Computed values

Y$_4$PuSe$_5$ (#71) by r²SCAN -> magnetic moment 0.00 μB per atom
ML ZrS$_2$ supported on RuO$_2$(110) by r²SCAN+rVV10 -> unrelaxed work of separation 0.329 J/m², spacing 2.41 Å, work function of the contact 5.52 eV, change of vacuum level on adding the sheet 0.0794 eV
Y6Mg23Te (Fm-3m) by r²SCAN -> shear modulus 23.0 GPa, Young's modulus 58.9 GPa, Poisson ratio 0.28, density 2.75 g/cm³, hydrostatic bulk modulus 44.7 GPa, universal anisotropy index 1.5
B1 CdS, ε_[111] = +0.5%, uniaxial by GGA-PBEsol -> energy relative to the unstrained cell 0.133 meV/atom, uniaxial stress, positive in tension 0.452 GPa
hexagonal close-packed Ru, substitutional Ag impurity, doped with 2.78% silver by vdW-DF-C09 -> density of states within about 0.4 eV of the Fermi level 0.810 states/eV per atom
SnZrF$_6$ (#148) by r²SCAN+D3(BJ) -> lowest optical phonon at the zone centre (negative if imaginary) -26.56 cm⁻¹, mean electronic relative permittivity 2.315, long-wavelength refractive index (mean over directions) 1.522, birefringence (extraordinary less ordinary index) 0.000
KPdCl$_3$ (#12) by r²SCAN+rVV10 -> hole mass (along c) 4.1 m_e, hole mass (along b) 11 m_e
Y$_2$Cu$_3$Zn (#8) by r²SCAN -> shear modulus 21.0 GPa, Young's modulus 58.2 GPa, Poisson ratio 0.39, density 6.65 g/cm³, hydrostatic bulk modulus 84.2 GPa, universal anisotropy index 1.0
CaFe$_5$O$_7$ (#63) by r²SCAN+U -> magnetic moment 0.00 μB per atom
YbPd$_2$Ge$_2$ (#139) by r²SCAN -> shear modulus 30.7 GPa, Young's modulus 83.9 GPa, Poisson ratio 0.37, density 9.62 g/cm³, hydrostatic bulk modulus 103 GPa, universal anisotropy index 0.44
ZrTe$_5$ (#63), positive charge carriers (holes) by HSE06+SOC -> Seebeck coefficient at 600 K (doping 1e+18 per cm³) -71 μV/K, Seebeck coefficient at 600 K (doping 1e+20 per cm³) 142 μV/K
kosmochlor (NaCrSi$_2$O$_6$) by r²SCAN+U -> density 3.59 g/cm³, energy above competing phases -37 meV/atom; vs lab value: density 3.605 g/cm³ (ureyite (diopside type), 298 K, X-ray diffraction)
CaLa$_2$Ag$_2$Al$_7$ (#166) by r²SCAN -> unscreened plasma energy of free electrons 4.07 eV, least unscreened plasma energy over polarisations 3.58 eV, lowest plasmon 12.80 eV, plasmonic quality −ε1/ε2 at 633 nm 0.15, sunlight absorbed by an opaque piece 37 %, daylight through a 10 nm film 16 %
HfTi$_2$N$_2$ (#71), (011) facet, top layer Ti, then N by r²SCAN -> outer atoms move out from slab middle (Ti) -0.11 Å
monoclinic MnPS$_3$(001) deposited on 4H SiC(0001)B, coincidence cell 2 by r²SCAN+rVV10 -> work of separation 0.531 J/m², shortest distance across 2.37 Å, interface dipole -0.756 eV
BeHg$_4$Te$_5$ (#82), +1.6% (001) biaxial strain by GGA-PBEsol -> energy relative to the unstrained cell 2.176 meV/atom, mean in-plane stress, positive in tension 0.701 GPa